DFT results

Hf2N2Te (space group Immm) was studied in MACE-MPA-0 (machine-learned potential), where its incompressibility equals 89 GPa.
WReCo2B2 (space group Pmn21) was studied in r2SCAN, where its incompressibility equals 365 GPa.
Within r2SCAN, AsP2O7 (space group P1) is found to have an incompressibility of 51 GPa.
Within r2SCAN, Os3IrB4 (space group P-6m2) is found to have an incompressibility of 362 GPa.
HfTcB2 (space group Pnma) was studied in r2SCAN, where its incompressibility equals 259 GPa.
Within r2SCAN, CuAl5 (space group P4/mmm) is found to have an incompressibility of 103 GPa.
MnZnGe (space group F-43m) was studied in r2SCAN, where its incompressibility equals 79 GPa.
SrCuGe3 (space group I4mm) was studied in r2SCAN, where its incompressibility equals 72 GPa.
Within r2SCAN, Sc6Rh5 (space group Immm) is found to have an incompressibility of 125 GPa.
UFeB4 (space group Pbam) was studied in r2SCAN+rVV10, where its incompressibility equals 231 GPa.
Within r2SCAN, Cs2NaAs3O9 (space group R3) is found to have an incompressibility of 22 GPa.
Sr2MnRh4Ge3 (space group P-4m2) was studied in r2SCAN, where its incompressibility equals 115 GPa.
Within PET-OMAD-S (machine-learned potential), Sr2PtAuAl12 (space group I4/mmm) is found to have an incompressibility of 70 GPa.
K5Pb24 (space group I-43m) was studied in r2SCAN, where its incompressibility equals 32 GPa.
NiGa2Al6 (space group P-62m) was studied in r2SCAN, where its incompressibility equals 88 GPa.
RuRhPtAl3 (space group Amm2) was studied in PET-OMAD-S (machine-learned potential), where its incompressibility equals 197 GPa.
Within PBEsol, VRe2 (space group Fd-3m) (on the lattice of VMn2) is found to have an incompressibility of 847 GPa.
Within r2SCAN+rVV10, BaMgIr (space group P4/nmm) is found to have an incompressibility of 45 GPa.
Within PBEsol, Zr2AlO (space group P6_3/mmc) is found to have an incompressibility of 149 GPa.
NbAlSb (space group P4/nmm) was studied in r2SCAN+rVV10, where its incompressibility equals 123 GPa.
Within r2SCAN, Sr5In5Si (space group P-6m2) is found to have an incompressibility of 35 GPa.
Hf2Ni2AlSb (space group I-42d) was studied in r2SCAN, where its incompressibility equals 139 GPa.
Within PBEsol, NbHf5C6 (space group P-3m1) is found to have an incompressibility of 260 GPa.
Within r2SCAN, Na2BaCuV2O8 (space group C2/c) is found to have an incompressibility of 73 GPa.
Within r2SCAN, Sr2CrN3 (space group P-1) is found to have an incompressibility of 97 GPa.
Within PET-OMAD-S (machine-learned potential), Mg2Cd2SeTe3 (space group Fmm2) is found to have an incompressibility of 39 GPa.
Within r2SCAN+rVV10, Ta2NbMoS8 (space group Pmm2) is found to have an incompressibility of 54 GPa.
Within r2SCAN, ZnGa5Al6 (space group C2/m) is found to have an incompressibility of 76 GPa.
Within PBEsol, Cd2GeSiBi4 (space group I-4) is found to have an incompressibility of 41 GPa.
LiIrF6 (space group R-3) was studied in r2SCAN, where its incompressibility equals 21 GPa.
Within r2SCAN, Al3Ge (space group Pm-3m) is found to have an incompressibility of 81 GPa.
Within r2SCAN, Pt4Zn11Al (space group C2/m) is found to have an incompressibility of 152 GPa.